La2Mg5Zn3 in C2
functional: r2SCAN meta-GGA
ρ: 4.101 g/cc
average nearest-neighbor distance ⟨dNN⟩: 2.794 Å
unit-cell edge length a: 11.17 Å
lattice parameter b: 6.816 Å
c-axis length: 6.336 Å
conventional unit cell angle β: 91.05 deg

trigonal Ge5As2Te8 in P-3m1
functional: r2SCAN+rVV10
ρ: 6.33 g/cc
measured: density = 6.2 g/cm³ (trigonal, direct measurement)

tetragonal Ta2CN in P4/mmm
functional: r2SCAN meta-GGA
ρ: 14.83 g/cc
formation energy with respect to competing phases: 178 meV per atom
cohesion energy: 7.92 eV/atom
density of states at the Fermi level: 0.36 per eV per atom

rhombohedral Mg2Hg2STe3 in R3m
functional: r2SCAN meta-GGA
ρ: 5.609 g/cc
average nearest-neighbor distance ⟨dNN⟩: 2.683 Å
unit-cell edge length a: 4.511 Å
c-axis length: 43.57 Å
mean distance between the magnesium site and the 4 closest atoms: 2.730 Å

tetragonal La2Ir in I4/m
functional: r2SCAN meta-GGA
ρ: 6.73 g/cc
cohesion energy: 5.61 eV/atom
density of states at the Fermi level: 0.669 per eV per atom

amorphous Al19.3Ti14.8Sc3O63
functional: r2SCAN+rVV10
remark: a learned potential made the glass
mass density: 3.615 g/cc
modulus of elasticity: 148.141 GPa
average cation coordination number: 5.201
mean nearest-neighbour bond distance: 1.900 Å
formation energy relative to the pure elements: -3.300 eV/atom

monoclinic Ta2ZrTiSi4 in Pm
functional: r2SCAN meta-GGA
ρ: 8.164 g/cc
average nearest-neighbor distance ⟨dNN⟩: 2.512 Å
unit-cell edge length a: 5.069 Å
lattice parameter b: 3.738 Å
c-axis length: 6.584 Å
conventional unit cell angle β: 90.72 deg

tetragonal Fe3Al in I4/mmm
functional: r2SCAN meta-GGA
ρ: 6.66 g/cc
measured: Fe3Al (Fm-3m): density = 6.7 g/cm³

tetragonal CoNi3Ga4Ge4 in I-42m
functional: r2SCAN meta-GGA
ρ: 7.757 g/cc
average nearest-neighbor distance ⟨dNN⟩: 2.459 Å
unit-cell edge length a: 5.625 Å
c-axis length: 10.88 Å
average distance between Co and its 12 nearest neighbours: 2.584 Å
average distance between Ni and its 12 nearest neighbours: 2.593 Å

monoclinic Cu2Ta4O11 in P21/c
functional: r2SCAN+U
ρ: 8.18 g/cc
formation energy with respect to competing phases: 19 meV per atom

monoclinic Ru3Se5F2 in P21
functional: r2SCAN+rVV10
ρ: 7.34 g/cc
formation energy with respect to competing phases: 51 meV per atom
cohesion energy: 4.38 eV/atom

Cu5In in C2/m
functional: DFT (PBEsol)
ρ: 9.299 g/cc
average nearest-neighbor distance ⟨dNN⟩: 2.564 Å
unit-cell edge length a: 4.524 Å
lattice parameter b: 8.015 Å
c-axis length: 4.485 Å
conventional unit cell angle β: 108.2 deg

tetragonal Ca2LaN in P4/nmm
functional: r2SCAN meta-GGA
ρ: 3.31 g/cc
formation energy with respect to competing phases: 37 meV per atom
cohesion energy: 3.96 eV/atom
density of states at the Fermi level: 0.62 per eV per atom

amorphous Ga17.3Ge9.8W6.8O66
functional: r2SCAN+rVV10
remark: a learned potential made the glass; the cells have voids
mass density: 4.85 g/cc

monoclinic RbH5P2O8 in C2/c
functional: r2SCAN meta-GGA
ρ: 2.49 g/cc

triclinic IrO(AsO4) in P-1
functional: r2SCAN+rVV10
ρ: 6.09 g/cc
formation energy with respect to competing phases: 144 meV per atom
cohesion energy: 4.47 eV/atom

amorphous Ge32Sn11Se29Te28
functional: r2SCAN+rVV10
remark: a learned potential made the glass
mass density: 5.252 g/cc
modulus of elasticity: 26.678 GPa
mean number of nearest neighbours: 2.860
mean nearest-neighbour bond distance: 2.634 Å
formation energy relative to the pure elements: -0.112 eV/atom

rhombohedral Cr2O3 in R-3c
functional: r2SCAN+U
ρ: 5.20 g/cc
measured: density = 5.21 g/cm³ (corundum)

orthorhombic MgHfAl in Cmcm
functional: r2SCAN meta-GGA
ρ: 6.34 g/cc
formation energy with respect to competing phases: 30 meV per atom
cohesion energy: 4.17 eV/atom
density of states at the Fermi level: 0.48 per eV per atom

orthorhombic Fe2Pt3Al in Cmmm
functional: r2SCAN meta-GGA
ρ: 14.27 g/cc
formation energy with respect to competing phases: 15 meV per atom
cohesion energy: 5.57 eV/atom
density of states at the Fermi level: 0.41 per eV per atom

tetragonal AuZn4 in I4/mmm
functional: r2SCAN meta-GGA
ρ: 10.12 g/cc
average nearest-neighbor distance ⟨dNN⟩: 2.627 Å
unit-cell edge length a: 3.355 Å
c-axis length: 13.36 Å
mean distance between the Zn site and its first-shell neighbors: 2.876 Å

hexagonal SrZrNi2As2 in P63/mmc
functional: r2SCAN+rVV10
ρ: 6.74 g/cc
formation energy with respect to competing phases: -3 meV per atom
cohesion energy: 4.94 eV/atom
density of states at the Fermi level: 0.34 per eV per atom

amorphous Hf21.9Y12.4Si3.4O48.6N13.7
functional: r2SCAN+rVV10
remark: a learned potential made the glass
mass density: 7.71 g/cc

amorphous Hf54Y46 oxide
functional: r2SCAN+rVV10
remark: a learned potential made the glass
mass density: 7.63 g/cc